Crystal	Space group	Functional	Result
Sn2Rh2Ba2N	No. 12	r2SCAN	Ba 5d PDOS at E_F (states/eV/Ba atom) 0.47; Rh 4d PDOS at E_F (states/eV/Rh atom) 0.63; Sn 5s PDOS at E_F (states/eV/Sn atom) 0.034; Sn 5p PDOS at E_F (states/eV/Sn atom) 0.51; N 2p PDOS at E_F (states/eV/N atom) 0.42
Ir2VTi3	No. 47	r2SCAN	Ti 3d PDOS at E_F (states/eV/Ti atom) 0.65; V 3d PDOS at E_F (states/eV/V atom) 0.74; Ir 5d PDOS at E_F (states/eV/Ir atom) 0.29